PBEsol gives orthorhombic PtNiSi₂ [Pmn2₁, no. 31] a unit cell volume (8 atoms) of 107.6 Å³.

HSE06 gives tetragonal Pb₂ThO₄ [P4/mmm, no. 123] a unit cell volume of 160.9 Å³ and a number of formula units Z of 1.

PBEsol predicts that Cd8Se5Te3 [P3m1] has a unit-cell volume of 486.6 Å³ and a number of atoms in the cell of 16.

r2SCAN+rVV10 gives BiMnVO5 [P-1] a volume of the unit cell of 217.9 Å³ and a number of atoms in the cell of 16.

PET-OMat-S (machine-learned potential) gives orthorhombic Nb₅Pd [Cmmm, no. 65] a volume of the conventional unit cell of 213.3 Å³, a number of atoms in the cell of 12 and a volume per atom of 17.77 Å³.

MACE-MPA-0 (machine-learned potential) predicts that hexagonal WMo₃Ru₄ [P6̄m2, no. 187] has a unit cell volume of 119.5 Å³ and a number of formula units Z of 1.

r2SCAN+D4 predicts that rhombohedral InBi₂Te₄ [R3̄m, no. 166] has a volume of the conventional unit cell (hexagonal axes) of 704.0 Å³ and a number of atoms in the cell of 21.

r2SCAN gives monoclinic Cs₂VOF₅ [Cm, no. 8] a unit cell volume (Z = 2) of 326.9 Å³.

r2SCAN predicts that tetragonal ScMnFeB₂ [I4̄m2, no. 119] has a cell volume V (10 atoms) of 106.3 Å³.

r2SCAN predicts that orthorhombic TiVSi₄ [F222, no. 22] has a volume of the conventional unit cell (24 atoms) of 316.6 Å³.

AM05 gives hexagonal Zr₆Si₂P [P6̄2m, no. 189] a volume of the conventional unit cell of 169.3 Å³ and a number of formula units Z of 1.

optPBE-vdW gives hexagonal HfPdNiAl [P6₃mc, no. 186] a volume of the unit cell (8 atoms) of 127.5 Å³.